Computed values

Within PBEsol, MgPb3Sn2S6 (C2/m, #12) (at a pressure of 4 GPa) is found to have a calculated band gap Eg of 0.00 eV.

ordered HgGe0.5Si0.5P2 (I-4, #82) was studied in HSE06, where its calculated band gap Eg equals 1.46 eV.

Within HSE06, NiPd4AlAs (P4/mmm, #123) is found to have a calculated band gap Eg of 0.00 eV.

Within r2SCAN, CaPtZn (Cmcm, #63) is found to have a calculated band gap Eg of 0.00 eV.

cubic Laves phase TiCr2 (+3% (001) biaxial strain, out-of-plane dimension fixed) was studied in HSEsol, where its calculated band gap Eg equals 0.00 eV.

Within r²SCAN+rVV10, Ti2Se9 (P-1, #2) is found to have a calculated band gap Eg of 0.77 eV.

Within r²SCAN0, Ga2S2Te (I41md, #109) is found to have a calculated band gap Eg of 4.02 eV.

ordered MgTe0.5S0.5 (R3m, #160) was studied in r²SCAN+rVV10, where its calculated band gap Eg equals 2.05 eV.

Within M06-SX, PdPtSe2O6 (P-1, #2) is found to have a calculated band gap Eg of 3.34 eV.

Rb3Pd2Br7 (I4/mmm, #139) was studied in HSE06, where its calculated band gap Eg equals 1.14 eV.

Within HSE06, C7H8S3 (P212121, #19) is found to have a calculated band gap Eg of 4.42 eV.

Within HSE06, K4Ag3AuZr2S8 (C2, #5) ([001] axis strained uniaxially by +1.6%) is found to have a calculated band gap Eg of 2.61 eV.

CaMg14FeO16 (P4/mmm, #123) was studied in HSE06, where its calculated band gap Eg equals 3.68 eV.

Within HSE06, a random substitutional alloy of BaMo0.5Zr0.5(PO4)2 (P-1, #2) is found to have a calculated band gap Eg of 2.06 eV.

LaGaSe2 (Pmc21) was studied in HISS, where its calculated band gap Eg equals 1.19 eV.

CuFeSiS4 (I-4, #82) was studied in HSE06, where its calculated band gap Eg equals 1.90 eV.